Calculated properties

DFT-PBEsol predicts that trigonal TiSi3VC5 [P3m1, trigonal] has a unit cell volume (10 atoms) of 110.6 Å³.
DFT-PBEsol predicts that rhombohedral ordered CaSe0.5Te0.5 [R3m, rhombohedral] has a unit cell volume (hexagonal axes, 12 atoms) of 461.6 Å³.
DFT-r2SCAN gives NiP [Cmc21] a unit cell volume of 293.8 Å³, a number of formula units Z of 12 and a volume per atom of 12.24 Å³.
DFT-PBE gives DyMnIn [Pnma] a unit cell volume of 275.5 Å³, a number of atoms in the cell of 12 and a volume per atom of 22.96 Å³.
r2SCAN50 gives cubic vacancy-ordered double perovskite Rb2TeI6 a unit cell volume of 1571 Å³ and a number of atoms in the cell of 36.
DFT-PBEsol gives Sn3S [Pmm2] a unit cell volume of 104.0 Å³ and a number of atoms in the cell of 4.
DFT-HSE06 gives Li2SrPbBi2 [P-3m1] a unit cell volume (6 atoms) of 167.8 Å³.
DFT-r2SCAN predicts that orthorhombic PbCdSn2Se4 [Pmmm, orthorhombic] has a unit cell volume of 213.6 Å³ and a number of formula units Z of 1.